Compound & Space group & Method & Remark & Result \\
\hline
NaSr3FeO6 & R-3c & r2SCAN+U shifted to the HSE06 gap & - & theoretical onset above band gap 0.08 eV; onset of direct absorption at 10 per μm 2.88 eV; direct absorption at 589 nm 0.00 per μm; efficiency of an ideal solar cell 0.5 μm thick by direct absorption 8.0 % \\
Sr2CuNpS5 & Cmc21 & r2SCAN shifted to the HSE06 gap & - & theoretical onset above band gap 0.19 eV; onset of direct absorption at 10 per μm 0.91 eV; direct absorption at 589 nm 12 per μm; efficiency of an ideal solar cell 0.5 μm thick by direct absorption 16.8 % \\
Pt2VS6 & P-1 & r2SCAN+rVV10 shifted to the HSE06 gap & - & theoretical onset above band gap 0.07 eV; direct absorption at 589 nm 12 per μm; efficiency of an ideal solar cell 0.5 μm thick by direct absorption 28.4 % \\
Na2MnRh2Se6 & C2/m & r2SCAN shifted to the HSE06 gap & - & theoretical onset above band gap 0.09 eV; onset of direct absorption at 10 per μm 1.06 eV; direct absorption at 589 nm 33 per μm; efficiency of an ideal solar cell 0.5 μm thick by direct absorption 23.2 % \\
AgBiTeSe & P63mc & r2SCAN shifted to the HSE06 gap with spin–orbit coupling & - & theoretical onset above band gap 0.10 eV; onset of direct absorption at 10 per μm 0.95 eV; direct absorption at 589 nm 53 per μm; efficiency of an ideal solar cell 0.5 μm thick by direct absorption 16.5 % \\
PbSnBr4 & P2/m & r2SCAN shifted to the HSE06 gap with spin–orbit coupling & - & theoretical onset above band gap 0.31 eV; onset of direct absorption at 10 per μm 3.61 eV; direct absorption at 589 nm 0.00 per μm; efficiency of an ideal solar cell 0.5 μm thick by direct absorption 7.4 % \\
RbNb4Br11 & Pmma & r2SCAN+rVV10 shifted to the HSE06 gap & - & theoretical onset above band gap 0.19 eV; onset of direct absorption at 10 per μm 1.42 eV; direct absorption at 589 nm 2.7 per μm; efficiency of an ideal solar cell 0.5 μm thick by direct absorption 26.5 % \\
Mo2TeS3 & P3m1 & r2SCAN+rVV10 shifted to the HSE06 gap & - & theoretical onset above band gap 1.14 eV; onset of direct absorption at 10 per μm 1.83 eV; direct absorption at 589 nm 17 per μm; efficiency of an ideal solar cell 0.5 μm thick by direct absorption 6.4 % \\
Sc2Cl3 & C2/m & r2SCAN+rVV10 shifted to the HSE06 gap & - & theoretical onset above band gap 0.05 eV; onset of direct absorption at 10 per μm 1.45 eV; direct absorption at 589 nm 36 per μm; efficiency of an ideal solar cell 0.5 μm thick by direct absorption 31.0 % \\
Na3NpZr2N6 & C2/m & r2SCAN shifted to the HSE06 gap & - & theoretical onset above band gap 0.10 eV; onset of direct absorption at 10 per μm 2.57 eV; direct absorption at 589 nm 2.4 per μm; efficiency of an ideal solar cell 0.5 μm thick by direct absorption 18.0 % \\
Cs2Ag2NpSe4 & C2/m & r2SCAN+rVV10 shifted to the HSE06 gap & - & theoretical onset above band gap 0.28 eV; onset of direct absorption at 10 per μm 2.28 eV; direct absorption at 589 nm 4.3 per μm; efficiency of an ideal solar cell 0.5 μm thick by direct absorption 23.6 % \\
RbAgUS3 & Cmcm & r2SCAN+rVV10 shifted to the HSE06 gap & - & theoretical onset above band gap 0.17 eV; onset of direct absorption at 10 per μm 2.85 eV; direct absorption at 589 nm 0.00 per μm; efficiency of an ideal solar cell 0.5 μm thick by direct absorption 10.4 % \\
CuNbO3 & R-3c & r2SCAN shifted to the HSE06 gap & - & theoretical onset above band gap 0.18 eV; onset of direct absorption at 10 per μm 1.70 eV; direct absorption at 589 nm 19 per μm; efficiency of an ideal solar cell 0.5 μm thick by direct absorption 27.0 % \\
LaMnPoO6 & C2/c & r2SCAN+U shifted to the HSE06 gap & - & theoretical onset above band gap 0.27 eV; onset of direct absorption at 10 per μm 3.89 eV; direct absorption at 589 nm 0.0074 per μm; efficiency of an ideal solar cell 0.5 μm thick by direct absorption 11.0 % \\
Ba3SrRe2O9 & P63/m & r2SCAN shifted to the HSE06 gap & - & theoretical onset above band gap 0.06 eV; onset of direct absorption at 10 per μm 1.44 eV; efficiency of an ideal solar cell 0.5 μm thick by direct absorption 28.7 % \\
Rb2PtAs2S6 & P-3 & r2SCAN+rVV10 shifted to the HSE06 gap & - & theoretical onset above band gap 0.55 eV; onset of direct absorption at 10 per μm 2.39 eV; direct absorption at 589 nm 0.00 per μm; efficiency of an ideal solar cell 0.5 μm thick by direct absorption 13.3 % \\
Ag2ZrS3 & Cc & r2SCAN shifted to the HSE06 gap & - & theoretical onset above band gap 0.24 eV; onset of direct absorption at 10 per μm 2.18 eV; direct absorption at 589 nm 7.8 per μm; efficiency of an ideal solar cell 0.5 μm thick by direct absorption 23.6 % \\
CsGdTe2 & R-3m & r2SCAN+rVV10 shifted to the HSE06 gap & - & theoretical onset above band gap 0.39 eV; onset of direct absorption at 10 per μm 2.73 eV; direct absorption at 589 nm 0.28 per μm; efficiency of an ideal solar cell 0.5 μm thick by direct absorption 14.3 % \\
Na6Ge2Se7 & C2/c & r2SCAN+rVV10 shifted to the HSE06 gap & - & theoretical onset above band gap 0.12 eV; onset of direct absorption at 10 per μm 3.14 eV; direct absorption at 589 nm 0.00 per μm; efficiency of an ideal solar cell 0.5 μm thick by direct absorption 7.3 % \\
ordered Rb0.5K2.5Bi & P3m1 & r2SCAN+rVV10 shifted to the HSE06 gap & - & theoretical onset above band gap 0.15 eV; onset of direct absorption at 10 per μm 1.75 eV; direct absorption at 589 nm 36 per μm; efficiency of an ideal solar cell 0.5 μm thick by direct absorption 12.6 % \\
Cs2IrCl5F & I4mm & r2SCAN+rVV10 shifted to the HSE06 gap & - & theoretical onset above band gap 0.05 eV; onset of direct absorption at 10 per μm 1.59 eV; direct absorption at 589 nm 0.062 per μm; efficiency of an ideal solar cell 0.5 μm thick by direct absorption 14.4 % \\
C8H16N4S2 & C2/c & r2SCAN+rVV10 shifted to the HSE06 gap & - & theoretical onset above band gap 0.05 eV; onset of direct absorption at 10 per μm 3.92 eV; direct absorption at 589 nm 0.00 per μm; efficiency of an ideal solar cell 0.5 μm thick by direct absorption 5.9 % \\
Rb2Pt3Te4 & Fmmm & r2SCAN+rVV10 shifted to the HSE06 gap & - & theoretical onset above band gap 0.24 eV; onset of direct absorption at 10 per μm 2.14 eV; direct absorption at 589 nm 6.8 per μm; efficiency of an ideal solar cell 0.5 μm thick by direct absorption 23.8 % \\
Ag2CO3 & C2/c & r2SCAN+rVV10 shifted to the HSE06 gap & - & theoretical onset above band gap 1.26 eV; onset of direct absorption at 10 per μm 4.62 eV; direct absorption at 589 nm 0.00 per μm; efficiency of an ideal solar cell 0.5 μm thick by direct absorption 1.6 % \\
Sr2NbMoO6 & C2/m & r2SCAN+U shifted to the HSE06 gap & - & theoretical onset above band gap 0.96 eV; onset of direct absorption at 10 per μm 2.50 eV; direct absorption at 589 nm 0.080 per μm; efficiency of an ideal solar cell 0.5 μm thick by direct absorption 8.7 % \\
SrCo3(PO4)3 & Imma & r2SCAN+U shifted to the HSE06 gap & - & theoretical onset above band gap 0.31 eV; onset of direct absorption at 10 per μm 2.14 eV; direct absorption at 589 nm 6.2 per μm; efficiency of an ideal solar cell 0.5 μm thick by direct absorption 22.6 % \\
SbSeBr & Pnma & r2SCAN+rVV10 shifted to the HSE06 gap & - & theoretical onset above band gap 0.37 eV; onset of direct absorption at 10 per μm 2.72 eV; direct absorption at 589 nm 0.00 per μm; efficiency of an ideal solar cell 0.5 μm thick by direct absorption 14.6 % \\
BaBiBS4 & C2/m & r2SCAN shifted to the HSE06 gap with spin–orbit coupling & - & theoretical onset above band gap 0.22 eV; onset of direct absorption at 10 per μm 2.88 eV; direct absorption at 589 nm 0.00 per μm; efficiency of an ideal solar cell 0.5 μm thick by direct absorption 8.2 % \\
AgZn2GaO4 & I-42m & r2SCAN shifted to the HSE06 gap & - & theoretical onset above band gap 0.32 eV; onset of direct absorption at 10 per μm 3.56 eV; direct absorption at 589 nm 4.2 per μm; efficiency of an ideal solar cell 0.5 μm thick by direct absorption 18.8 % \\
Rb3CeSm3Se8 & R-3m & r2SCAN+rVV10 shifted to the HSE06 gap & 4f levels left out & theoretical onset above band gap 0.35 eV; onset of direct absorption at 10 per μm 2.60 eV; direct absorption at 589 nm 0.081 per μm; efficiency of an ideal solar cell 0.5 μm thick by direct absorption 14.7 % \\
Cu2CoCrO4 & P-3m1 & r2SCAN+U shifted to the HSE06 gap & - & theoretical onset above band gap 0.53 eV; onset of direct absorption at 10 per μm 3.12 eV; direct absorption at 589 nm 0.00 per μm; efficiency of an ideal solar cell 0.5 μm thick by direct absorption 4.1 % \\
MgCrPaO6 & C2 & r2SCAN shifted to the HSE06 gap & - & theoretical onset above band gap 0.26 eV; onset of direct absorption at 10 per μm 2.45 eV; direct absorption at 589 nm 0.00 per μm; efficiency of an ideal solar cell 0.5 μm thick by direct absorption 13.6 % \\